First-principles data

r²SCAN gives WTa [Imma] an absorption of a small sphere in water (400 to 700 nm) of 12 μm²/μm³ and an absorption of a small sphere in water (700 to 1350 nm) of 4.4 μm²/μm³.
r²SCAN predicts that ZnPd4Ca2Si3 [P-4m2] has an absorption of a small sphere in water (400 to 700 nm) of 33 μm²/μm³ and an absorption of a small sphere in water (700 to 1350 nm) of 5.0 μm²/μm³.
r²SCAN gives Pd12In3Al [P4/mmm] an absorption of a small sphere in water (400 to 700 nm) of 16 μm²/μm³ and an absorption of a small sphere in water (700 to 1350 nm) of 4.7 μm²/μm³.
r²SCAN predicts that Ga3Au2La [C2/m] has an absorption of a small sphere in water (400 to 700 nm) of 16 μm²/μm³ and an absorption of a small sphere in water (700 to 1350 nm) of 5.3 μm²/μm³.
r²SCAN gives HfZrB4 [Pmmm] an absorption of a small sphere in water (400 to 700 nm) of 14 μm²/μm³ and an absorption of a small sphere in water (700 to 1350 nm) of 4.7 μm²/μm³.
r²SCAN predicts that CoFeLaP2 [I-4m2] has an absorption of a small sphere in water (400 to 700 nm) of 19 μm²/μm³ and an absorption of a small sphere in water (700 to 1350 nm) of 6.7 μm²/μm³.
r²SCAN predicts that ZnPt9Nb2 [P4/mmm] has an absorption of a small sphere in water (400 to 700 nm) of 7.0 μm²/μm³ and an absorption of a small sphere in water (700 to 1350 nm) of 2.6 μm²/μm³.
r²SCAN gives ZrW4Mo5 [P4/mmm] an absorption of a small sphere in water (400 to 700 nm) of 11 μm²/μm³ and an absorption of a small sphere in water (700 to 1350 nm) of 3.5 μm²/μm³.
r²SCAN predicts that TiAl3N4 [Pm-3m] has an absorption of a small sphere in water (400 to 700 nm) of 2.9 μm²/μm³ and an absorption of a small sphere in water (700 to 1350 nm) of 41 μm²/μm³.
r²SCAN gives InPt4Mg3 [I4/mmm] an absorption of a small sphere in water (400 to 700 nm) of 18 μm²/μm³ and an absorption of a small sphere in water (700 to 1350 nm) of 5.1 μm²/μm³.
r²SCAN predicts that AlCu2YGe [I4mm] has an absorption of a small sphere in water (400 to 700 nm) of 18 μm²/μm³ and an absorption of a small sphere in water (700 to 1350 nm) of 7.4 μm²/μm³.
r²SCAN predicts that Al2RhRu [P4/mmm] has an absorption of a small sphere in water (400 to 700 nm) of 20 μm²/μm³ and an absorption of a small sphere in water (700 to 1350 nm) of 9.1 μm²/μm³.